Computed values

* WOF3 (space group P2_12_12_1, no. 19): r²SCAN+U S_vib at 50 K 11.0 J/(mol K), S_vib at 100 K 34.0 J/(mol K), S_vib at 200 K 79.0 J/(mol K), S_vib at 298 K 115.5 J/(mol K), S_vib at 600 K 191.5 J/(mol K), S_vib at 1000 K 252.0 J/(mol K)
* ZrNbRu2(110) (space group Fm-3m, no. 225), 4.5 Å thin film: PBEsol+DMFT Sommerfeld coefficient γ 10.744 mJ/(mol K²)
* LiBaUTe3 (space group Cmcm): r²SCAN+rVV10 convex hull distance ΔE_hull 0.0 meV/atom, E_coh 4.36 eV per atom, electronic DOS g(EF) 0.04 per eV per atom, bare electronic specific heat coefficient γ 0.54 mJ/(mol K²), crystal density 6.34 g/cm^3, formation enthalpy with spin-orbit coupling -1.442 eV per atom
* YMgAgZn (space group F-43m): r2SCAN convex hull distance ΔE_hull 2 meV/atom, E_coh 2.87 eV per atom, electronic DOS g(EF) 0.45 per eV per atom, bare electronic specific heat coefficient γ 4.24 mJ/(mol K²), crystal density 5.84 g/cm^3